DFT results

| compound | symmetry | method | result |
|---|---|---|---|
| ScAgNiGa | #186 | PET-OMat-S (machine-learned potential) | unit cell volume (8 atoms) 133.8 Å³ |
| Sc5IrPt2In2 | #127 | r2SCAN meta-GGA | unit cell volume (Z = 2) 410.0 Å³ |
| SnGeSi14 | #111 | DFT (PBEsol) | unit cell volume 335.3 Å³; number of formula units Z 1; volume per atom 20.96 Å³ |
| Cs4BiTaCl12 | #166 | r²SCAN+D3(BJ)-ATM | unit cell volume (hexagonal axes) 1733 Å³; number of formula units Z 3 |